compound & symmetry & theory & remark & result \\
\hline
SrAl12O19 & P63/mmc & r2SCAN & has imaginary modes & most negative vibrational frequency of the lattice -128 cm⁻¹; max. phonon frequency 918 cm⁻¹; highest LO phonon frequency at Γ 917 cm⁻¹ \\
monoclinic NaSbS$_{2}$ & #12 & r2SCAN & has imaginary modes & most negative vibrational frequency of the lattice -166 cm⁻¹; max. phonon frequency 357 cm⁻¹; highest LO phonon frequency at Γ 354 cm⁻¹ \\
CoZrF6 & R-3m & r2SCAN+U & has imaginary modes & most negative vibrational frequency of the lattice -28 cm⁻¹; max. phonon frequency 660 cm⁻¹ \\
orthorhombic CuLaSrSe$_{3}$ & #63 & r2SCAN+rVV10 & has imaginary modes & most negative vibrational frequency of the lattice -25 cm⁻¹; max. phonon frequency 215 cm⁻¹; highest LO phonon frequency at Γ 215 cm⁻¹ \\
orthorhombic La$_{3}$GeS$_{6}$ & #36 & r2SCAN+rVV10 & has imaginary modes & most negative vibrational frequency of the lattice -81 cm⁻¹ \\
NH4NiPO4·H2O & Pmn21 & r2SCAN+U+rVV10 & has imaginary modes & most negative vibrational frequency of the lattice -128 cm⁻¹; max. phonon frequency 3588 cm⁻¹; highest LO phonon frequency at Γ 3588 cm⁻¹ \\
monoclinic CrZnO$_{4}$ & #12 & r2SCAN & has imaginary modes & most negative vibrational frequency of the lattice -29 cm⁻¹; max. phonon frequency 1068 cm⁻¹; highest LO phonon frequency at Γ 1068 cm⁻¹ \\
cubic ThP$_{2}$O$_{7}$ & - & r2SCAN & has imaginary modes & most negative vibrational frequency of the lattice -80 cm⁻¹; max. phonon frequency 1242 cm⁻¹; highest LO phonon frequency at Γ 1237 cm⁻¹ \\
rhombohedral OsCsCl$_{6}$ & #166 & r2SCAN+rVV10 & has imaginary modes & most negative vibrational frequency of the lattice -37 cm⁻¹; max. phonon frequency 377 cm⁻¹ \\
trigonal ZrFe$_{2}$Sr$_{3}$O$_{9}$ & #164 & r2SCAN+U & has imaginary modes & most negative vibrational frequency of the lattice -86 cm⁻¹ \\
orthorhombic NbO$_{5}$P & #62 & r2SCAN & has imaginary modes & most negative vibrational frequency of the lattice -53 cm⁻¹; max. phonon frequency 1240 cm⁻¹; highest LO phonon frequency at Γ 1238 cm⁻¹ \\
cubic Al$_{16}$Ru$_{7}$Ti$_{6}$ & #225 & r2SCAN & has imaginary modes & most negative vibrational frequency of the lattice -50 cm⁻¹; max. phonon frequency 408 cm⁻¹ \\
trigonal ZnIrKH$_{6}$ & #149 & r2SCAN & has imaginary modes & most negative vibrational frequency of the lattice -47 cm⁻¹; max. phonon frequency 2142 cm⁻¹ \\
hexagonal YBa$_{3}$B$_{9}$O$_{18}$ & #176 & r2SCAN & has imaginary modes & most negative vibrational frequency of the lattice -38 cm⁻¹; max. phonon frequency 1547 cm⁻¹ \\
monoclinic PdAgP$_{2}$O$_{7}$ & #5 & r2SCAN & has imaginary modes & most negative vibrational frequency of the lattice -86 cm⁻¹ \\
monoclinic CrS$_{6}$F$_{2}$ & #12 & r2SCAN+rVV10 & has imaginary modes & most negative vibrational frequency of the lattice -144 cm⁻¹; max. phonon frequency 484 cm⁻¹ \\